r²SCAN+rVV10 shifted to the HSE06 gap predicts that C₁₆H₁₄INO (P2₁) has a refractive index for 589 nm light polarised at an angle of 46° to the a-axis of 1.69, an index of refraction along b at a wavelength of 589 nm of 1.82 and a refractive index at 589 nm at 39° to the c axis of 2.08.

r²SCAN+U+rVV10 shifted to the HSE06 gap gives FeBr₂ (C2/m) a refractive index at 589 nm at 9° to the c axis of 2.02, a refractive index at 589 nm nearly normal to the bc plane of 2.09 and an index of refraction along b at a wavelength of 589 nm of 2.13.

r²SCAN shifted to the HSE06 gap gives Rb₂AgEuF₆ (P-1) a refractive index at 589 nm at 44° to the c axis of 1.64, a refractive index for 589 nm light polarised at an angle of 44° to the a-axis of 1.72 and a refractive index at 589 nm at 46° to the c axis of 1.81.

r²SCAN+rVV10 shifted to the HSE06 gap gives C₃₂H₃₄N₄O₆ (P-1) a refractive index at 589 nm in a direction 19° from the b axis of 1.58, a refractive index at 589 nm at 41° to the c axis of 1.86 and a refractive index for 589 nm light polarised at an angle of 38° to the a-axis of 2.17.

r²SCAN shifted to the HSE06 gap gives Ba₂As₂O₇ (P-1) a refractive index for 589 nm light polarised at an angle of 42° to the a-axis of 1.74, a refractive index at 589 nm in a direction 47° from the b axis of 1.74 and a refractive index at 589 nm at 17° to the c axis of 1.76.

r²SCAN+rVV10 shifted to the HSE06 gap gives MgBr2·4H2O (P21/c) an index of refraction along b at a wavelength of 589 nm of 1.59, a n (E ∥ c, λ = 589 nm) of 1.65 and an index of refraction for 589 nm light polarized perpendicular to the bc-plane of 1.66.

r²SCAN shifted to the HSE06 gap gives K2Mg(SeO4)2·6H2O (P21/c) a refractive index at 589 nm nearly normal to the bc plane of 1.54, an index of refraction along b at a wavelength of 589 nm of 1.54 and a refractive index at 589 nm at 3° to the c axis of 1.55.

r²SCAN shifted to the HSE06 gap predicts that Cs2Hf2O5 (C2/m) has an index of refraction along b at a wavelength of 589 nm of 1.78, a refractive index at 589 nm nearly normal to the bc plane of 1.80 and a refractive index at 589 nm at 3° to the c axis of 1.89.

r²SCAN+U shifted to the HSE06 gap gives MgFeCrO₄ (P4₁22) an ordinary index no at 589 nm (E ⊥ c) of 2.17 and a n (E ∥ c, λ = 589 nm) of 2.16.

r²SCAN+rVV10 shifted to the HSE06 gap gives Ca3BiTe (Cmce) an a-axis refractive index at 589 nm of 3.04, an index of refraction along b at a wavelength of 589 nm of 3.42 and a n (E ∥ c, λ = 589 nm) of 3.56.

r²SCAN shifted to the HSE06 gap + spin-orbit coupling gives CsBiHg₂S₄ (I222) an a-axis refractive index at 589 nm of 3.49, an index of refraction along b at a wavelength of 589 nm of 3.01 and a n (E ∥ c, λ = 589 nm) of 2.80.

r²SCAN+rVV10 shifted to the HSE06 gap gives Cs₃Ca₂I₂Cl₅ (I4/mmm) an ordinary index no at 589 nm (E ⊥ c) of 1.74 and a n (E ∥ c, λ = 589 nm) of 1.76.

r²SCAN+U shifted to the HSE06 gap predicts that CaCr₂O(PO₄)₂ (Pnma) has an a-axis refractive index at 589 nm of 1.82, an index of refraction along b at a wavelength of 589 nm of 1.83 and a n (E ∥ c, λ = 589 nm) of 1.77.

r²SCAN+rVV10 shifted to the HSE06 gap gives C3N3Cl3 (C2/c) a refractive index (589 nm, nearly ⊥ ab plane) of 1.54, a refractive index for 589 nm light polarised at an angle of 3° to the a-axis of 1.95 and an index of refraction along b at a wavelength of 589 nm of 1.96.

r²SCAN shifted to the HSE06 gap predicts that LiHgRhF₆ (P-31c) has an ordinary index no at 589 nm (E ⊥ c) of 1.77 and a n (E ∥ c, λ = 589 nm) of 1.79.

r²SCAN+rVV10 shifted to the HSE06 gap gives Na₂Sm₂PaS₆ (C2/m) a refractive index along c* at a wavelength of 589 nm of 2.13, an a-axis refractive index at 589 nm of 2.55 and an index of refraction along b at a wavelength of 589 nm of 2.58.

r²SCAN shifted to the HSE06 gap gives V₂O₃(SeO₃)₂ (P2₁/c) a refractive index (589 nm, nearly ⊥ ab plane) of 2.11, an index of refraction along b at a wavelength of 589 nm of 2.24 and a refractive index for 589 nm light polarised at an angle of 8° to the a-axis of 2.39.

r²SCAN shifted to the HSE06 gap predicts that Sr2CeHfO6 (P21/c) has a refractive index at 589 nm at 23° to the c axis of 2.02, an index of refraction along b at a wavelength of 589 nm of 2.03 and a refractive index for 589 nm light polarised at an angle of 12° to the a-axis of 2.03.

r²SCAN shifted to the HSE06 gap predicts that Ca₂ZnAs₂ (Ibam) has an a-axis refractive index at 589 nm of 3.50, an index of refraction along b at a wavelength of 589 nm of 3.54 and a n (E ∥ c, λ = 589 nm) of 3.67.

r²SCAN shifted to the HSE06 gap gives K₃Li₂RuF₉ (P-3m1) an ordinary index no at 589 nm (E ⊥ c) of 1.55 and a n (E ∥ c, λ = 589 nm) of 1.54.

r²SCAN shifted to the HSE06 gap predicts that BaNdGaO4 (P212121) has an a-axis refractive index at 589 nm of 1.98, an index of refraction along b at a wavelength of 589 nm of 2.00 and a n (E ∥ c, λ = 589 nm) of 1.99.

r²SCAN shifted to the HSE06 gap predicts that LiAlS2 (Pna21) has an a-axis refractive index at 589 nm of 2.09, an index of refraction along b at a wavelength of 589 nm of 2.08 and a n (E ∥ c, λ = 589 nm) of 2.10.

r²SCAN shifted to the HSE06 gap gives cobaltite (CoAsS) an a-axis refractive index at 589 nm of 5.01, an index of refraction along b at a wavelength of 589 nm of 5.05 and a n (E ∥ c, λ = 589 nm) of 4.97.

r²SCAN+rVV10 shifted to the HSE06 gap predicts that K2NdErTe4 (P2/m) has a refractive index along c* at a wavelength of 589 nm of 2.61, an a-axis refractive index at 589 nm of 2.95 and an index of refraction along b at a wavelength of 589 nm of 2.95.

r²SCAN shifted to the HSE06 gap predicts that Pa3SiN6 (Cmc21) has an a-axis refractive index at 589 nm of 2.85, an index of refraction along b at a wavelength of 589 nm of 2.71 and a n (E ∥ c, λ = 589 nm) of 2.66.

r²SCAN shifted to the HSE06 gap predicts that Li₂PbPuS₄ (P2/m) has a refractive index at 589 nm at 54° to the c axis of 2.59, an index of refraction along b at a wavelength of 589 nm of 2.84 and a refractive index for 589 nm light polarised at an angle of 33° to the a-axis of 2.91.

r²SCAN shifted to the HSE06 gap gives Sr3IrO6 (P21/c) a refractive index for 589 nm light polarised at an angle of 24° to the a-axis of 2.48, an index of refraction along b at a wavelength of 589 nm of 2.54 and a refractive index at 589 nm at 11° to the c axis of 2.69.

r²SCAN shifted to the HSE06 gap predicts that DyMoO₄Br (P-1) has a refractive index at 589 nm in a direction 9° from the b axis of 2.00, a refractive index for 589 nm light polarised at an angle of 14° to the a-axis of 2.10 and a refractive index (589 nm, nearly ⊥ ab plane) of 2.14.

r²SCAN+rVV10 shifted to the HSE06 gap predicts that GaCrSe₃ (P2₁/m) has a refractive index at 589 nm at 26° to the c axis of 3.28, a refractive index for 589 nm light polarised at an angle of 33° to the a-axis of 3.61 and an index of refraction along b at a wavelength of 589 nm of 3.64.

r²SCAN+rVV10 shifted to the HSE06 gap gives SrCaSn₂S₄ (P2/m) a refractive index (589 nm, nearly ⊥ ab plane) of 3.06, an index of refraction along b at a wavelength of 589 nm of 3.09 and a refractive index for 589 nm light polarised at an angle of 3° to the a-axis of 3.10.

r²SCAN shifted to the HSE06 gap gives TlSn₂(PO₄)₃ (R-3c) an ordinary index no at 589 nm (E ⊥ c) of 1.71 and a n (E ∥ c, λ = 589 nm) of 1.73.

r²SCAN+rVV10 shifted to the HSE06 gap predicts that Cs₃Pr₂ScSe₆ (C2/m) has a refractive index along c* at a wavelength of 589 nm of 2.41, an index of refraction along b at a wavelength of 589 nm of 2.56 and an a-axis refractive index at 589 nm of 2.56.